monoclinic AlMo4V (space group No. 12); r²SCAN; colour CIELAB (L*) 81; colour CIELAB (a*) 1; colour CIELAB (b*) 1; colour CIELAB (C*) 2
monoclinic Sn4AuSe2S (space group No. 10); r²SCAN+rVV10; colour CIELAB (L*) 81; colour CIELAB (a*) 0.00; colour CIELAB (b*) -1; colour CIELAB (C*) 1
HfNi2ZnAl4 (space group I4/mmm); r²SCAN; colour CIELAB (L*) 74; colour CIELAB (a*) 1; colour CIELAB (b*) 0.00; colour CIELAB (C*) 1
hexagonal VTi2B6 (space group No. 191); r²SCAN; colour CIELAB (L*) 80; colour CIELAB (a*) 1; colour CIELAB (b*) 5; colour CIELAB (C*) 5
LaYZn2Ge2 (space group P63/mmc); r²SCAN; colour CIELAB (L*) 76; colour CIELAB (a*) 4; colour CIELAB (b*) 4; colour CIELAB (C*) 6
InTi4N2S (space group P-6m2); r²SCAN; colour CIELAB (L*) 78; colour CIELAB (a*) 0.00; colour CIELAB (b*) 6; colour CIELAB (C*) 6
La2RuIr3As4 (space group P-4m2); r²SCAN; colour CIELAB (L*) 73; colour CIELAB (a*) 0.00; colour CIELAB (b*) 3; colour CIELAB (C*) 3
tetragonal Zr8Hf (space group No. 139); r²SCAN; colour CIELAB (L*) 79; colour CIELAB (a*) 2; colour CIELAB (b*) 3; colour CIELAB (C*) 3
Ca2CuAu2 (space group Immm); r²SCAN; colour CIELAB (L*) 84; colour CIELAB (a*) -1; colour CIELAB (b*) 15; colour CIELAB (C*) 15
tetragonal InAu2La2 (space group No. 127); r²SCAN; colour CIELAB (L*) 78; colour CIELAB (a*) 1; colour CIELAB (b*) 12; colour CIELAB (C*) 12
tetragonal Al2Au2La (space group No. 129); r²SCAN; colour CIELAB (L*) 77; colour CIELAB (a*) -3; colour CIELAB (b*) 0.00; colour CIELAB (C*) 3
rhombohedral Pt7Ca2 (space group No. 166); r²SCAN; colour CIELAB (L*) 83; colour CIELAB (a*) 0.00; colour CIELAB (b*) 3; colour CIELAB (C*) 3